DFT results

Calculations on GaBS2 [P63mc] with r²SCAN+rVV10 yield an interlayer sliding barrier of 1.33 meV/Å² and an interlayer sliding barrier (at the harder gap if there are two) of 1.33 meV/Å². With r²SCAN+rVV10, we obtain for In2Se5 [C2/m] an interlayer sliding barrier of 2.48 meV/Å² and an interlayer sliding barrier (at the harder gap if there are two) of 2.48 meV/Å². With r²SCAN+rVV10, we obtain for hexagonal InSiPS [P6_3mc] an interlayer sliding barrier of 1.67 meV/Å² and an interlayer sliding barrier (at the harder gap if there are two) of 1.67 meV/Å². With r²SCAN+U+rVV10, we obtain for monoclinic CuGa2(SeO3)4 [P2_1/c] an interlayer sliding barrier of 6.90 meV/Å².